DFT results

MACE-MPA-0 (machine-learned potential) predicts that Ni₅Mn in P-62m, hexagonal has a cell volume (6 atoms) of 67.18 Å³.

LAK predicts that SiGe in I-4m2 has a cell volume of 68.29 Å³ and a number of formula units Z of 2.

DFT (PBEsol) gives HgSrF₄ in P4/mmm, tetragonal a cell volume (Z = 1) of 90.70 Å³.

WC predicts that infinite-layer CoCaO₂ in P4/mmm, tetragonal has a cell volume (4 atoms) of 45.10 Å³.

r²SCAN+D3(BJ) gives IrLi₂Cl₆ in R-3, rhombohedral a cell volume (hexagonal axes, 27 atoms) of 547.5 Å³.

sX-LDA gives YSeI in Pmmn, orthorhombic a cell volume (6 atoms) of 203.7 Å³ and a volume per atom of 33.94 Å³.

DFT (PBEsol) predicts that Fr2Ga2Bi2O in C2/m has a cell volume (14 atoms) of 449.3 Å³.

PET-OMat-S (machine-learned potential) predicts that Ba2TiSnO6 in Pmm2 has a cell volume (Z = 1) of 140.9 Å³.

r²SCAN+rVV10 predicts that Bi2Te3-type In₂Te₃ in R-3m, rhombohedral has a cell volume (hexagonal axes, Z = 3) of 464.1 Å³.

PET-OMat-S (machine-learned potential) gives PdTi₂Sb₃ in P-4m2, tetragonal a cell volume of 122.9 Å³ and a number of formula units Z of 1.

MACE-MPA-0 (machine-learned potential) predicts that Sn₆Ni₃CoY in Cm, monoclinic has a cell volume of 430.7 Å³ and a number of formula units Z of 2.

DFT (LDA) predicts that Mg₃HgSeTe₃ in P3m1, trigonal has a cell volume of 252.4 Å³ and a number of atoms in the cell of 8.

r²SCAN+rVV10 predicts that Bi₃CeRb₃S₈ in R-3m, rhombohedral has a cell volume (hexagonal axes, Z = 3) of 1350 Å³ and a volume per atom of 30.00 Å³.

DFT (r2SCAN) gives CuBa₅ in Cm, monoclinic a cell volume (12 atoms) of 677.2 Å³.

hybrid DFT (HSE06) gives Li2CdSnS3Se in Cm a cell volume of 376.4 Å³ and a number of formula units Z of 2.

DFT (r2SCAN) predicts that NiIrSi₄ in P4/mmm, tetragonal has a cell volume (Z = 1) of 84.63 Å³.

SevenNet-0 (machine-learned potential) predicts that OsSc₂Ca₃ in P4/mmm, tetragonal has a cell volume (Z = 1) of 175.4 Å³.

r²SCAN+D4 gives β-HgCu₂I₄ a cell volume (Z = 2) of 456.1 Å³ and a volume per atom of 32.58 Å³.

PET-OMat-S (machine-learned potential) predicts that W5Nb3 in R32 has a cell volume (hexagonal axes) of 414.4 Å³ and a number of atoms in the cell of 24.

DFT (r2SCAN) predicts that NbHfCa₂N₄ in P2/m, monoclinic has a cell volume of 100.0 Å³ and a number of formula units Z of 1.

PET-OMat-S (machine-learned potential) predicts that VKS₂O₈ in C2/m, monoclinic has a cell volume (24 atoms) of 353.0 Å³.

HISS gives Ga₃P₂Sb in Cm, monoclinic a cell volume (Z = 4) of 541.5 Å³ and a volume per atom of 22.56 Å³.

DFT (PBEsol) predicts that ZnZr₃ in P6₃/mmc, hexagonal has a cell volume of 158.9 Å³ and a number of formula units Z of 2.

DFT (PBEsol) predicts that TaAu3 in P-6m2 has a cell volume of 68.60 Å³ and a number of atoms in the cell of 4.

WC predicts that ordered Cd₀.₂₅Hg₀.₇₅Te in P-4m2, tetragonal has a cell volume (8 atoms) of 278.3 Å³.

PET-OMat-S (machine-learned potential) predicts that NiAs-type CrSb has a cell volume (Z = 2) of 82.04 Å³.

rev-vdW-DF2 gives SnTaSe₂ in P6₃/mmc, hexagonal a cell volume (Z = 2) of 193.3 Å³.

DFT (r2SCAN) gives Ta₂CN₂ in P-4m2, tetragonal a cell volume of 52.85 Å³ and a number of atoms in the cell of 5.

DFT (LDA) predicts that Mg3CuS3Se in Cm has a cell volume of 347.6 Å³ and a number of atoms in the cell of 16.

MACE-MPA-0 (machine-learned potential) predicts that NbTaS₅ in P2₁/m, monoclinic (remark: doubtful: it relaxed to a cell whose proportions differ from the given one's by over 8%) has a cell volume (14 atoms) of 433.7 Å³.

r²SCAN+rVV10 predicts that V₂PbO₆ in C2/m, monoclinic has a cell volume (18 atoms) of 260.8 Å³.

DFT (r2SCAN) predicts that Co₂MoNb₂Ta in Fmm2, orthorhombic has a cell volume (Z = 4) of 359.0 Å³.